zinc-blende GaSb (F-43m) | PBEsol | cell volume (8 atoms): 228.3 Å³
InGaSbN3 (I4mm) | r2SCAN | unit-cell volume (Z = 2): 158.5 Å³
TaRhPdAg (Pmmm) | PET-MAD-S 1.6 (machine-learned potential) | conventional cell volume: 62.53 Å³ | number of formula units Z: 1
Sr2Bi2O5 (Pnma) | HSEsol | unit cell volume: 659.9 Å³ | number of atoms in the cell: 36 | volume per atom: 18.33 Å³
Pd4In2SnSb (Pm) | HSE06 | conventional cell volume (8 atoms): 154.4 Å³
C24H20N2O10Pb2 (P-1) | r2SCAN+rVV10 | conventional cell volume: 574.8 Å³ | number of atoms in the cell: 58
TaRu2Cu (Fm-3m) | LDA | cell volume: 219.4 Å³ | number of formula units Z: 4
HfCoCu4 (F-43m) | HSE06 (remark: doubtful) | cell volume V (Z = 4): 326.2 Å³ | volume per atom: 13.59 Å³
TiMoRu3Ir3 (P4mm) | revTPSS | cell volume V (8 atoms): 112.4 Å³
Cr2CuAgSbS6 (C2) | PBEsol | unit-cell volume: 469.1 Å³ | number of formula units Z: 2
SrCu2SiTe4 (I222) | PBEsol | cell volume V: 441.7 Å³ | number of formula units Z: 2
B2 ScRh | LDA | volume of the conventional unit cell (Z = 1): 31.36 Å³